Calculated properties

According to r²SCAN, CaFe31 [#225] has an E_f of 0.11 eV atom⁻¹. At the PET-OMat-S (machine-learned potential) level, Zr3Au2In [P4/mmm] (remark: without LO-TO splitting) shows a maximum zone-center phonon frequency (no LO-TO splitting) of 181 1/cm. At the r²SCAN level, BiCa2InO6 [#14] shows a hole mass 4° off the ab-plane normal of 1.9 m0, an effective mass of holes in the b direction of 4.2 m0 and a hole eff. mass (4° from a) of 6.7 m0. At the LDA level, ordered Mg0.5Hg0.5Te [#15] shows a volume of 28.0 A^3/atom. At the LDA level, Cu2LaSn3 [#191] shows a volume of 21.5 A^3/atom. According to r²SCAN, B-O5Ta2 [#15] has a 5d-projected electron count per Ta site in the occupied bands of 2.3, a centre of gravity of the occupied Ta 5d states with respect to the top of the valence band of -3.71 eV, a 2p-projected electron count per O site in the occupied bands of 4.9 and a centre of gravity of the occupied O 2p states with respect to the top of the valence band of -2.45 eV. According to r²SCAN, Ca2N4SrW [#31] (at 300 K) has a phonon frequency below which 50% of the heat is carried for a grain size of 100 nm of 69 1/cm and a phonon frequency below which 90% of the heat is carried for a grain size of 100 nm of 177 1/cm. At the r²SCAN level, La2CuFeO6 [P21/c] shows a bulk modulus of 166 GPa. According to r2SCAN+rVV10 with HSE06 band edges, a TiSi2(021) (Cmcm)/cubic Y2O3(110) Schottky contact (remark: this method failed a lab check: a barrier's change between two metals on one substrate) has an electron Schottky barrier of 1.48 eV and a hole Schottky barrier of 4.20 eV. At the r2SCAN shifted to the HSE06 gap level, CuF7Na2Sc [#62] shows a na(589 nm) of 1.44, a n (E ∥ b, λ = 589 nm) of 1.45 and a c-axis refractive index at 589 nm of 1.43. According to r2SCAN+rVV10, S3SeVY [#2] has a modulus of rigidity (G) of 10.7 GPa, an E of 27.3 GPa, a Poisson's coefficient ν of 0.28, a D_calc of 3.46 g/cm^3, a K of 19.1 GPa and a universal anisotropy factor AU of 2.4. According to HSE06, PtS3Sr [#62] has a computed smallest direct band-gap energy Eg,dir of 1.81 eV, a computed band gap with SOC of 1.38 eV and a computed minimum vertical band gap in the presence of SOC of 1.85 eV. According to HSE06, La2Nb2O7 [#12] (on the lattice of La2Ti2O7) (remark: doubtful: a missing or small moment may come from starting with too little spin, or none) has a computed minimum vertical band gap of 0.706 eV. According to PBEsol, AlPdRhZn [#99] (-1.5% uniaxial strain along [110]) has a min. optical phonon freq. at Γ (imag. as negative) of 121.8 1/cm. According to PBEsol, half-Heusler BiCoHf [#216] has a me* of 1.45 m0. At the r²SCAN level, O6PdSb2 [#150] shows a DOS at the Fermi level of 0.14 per eV per atom.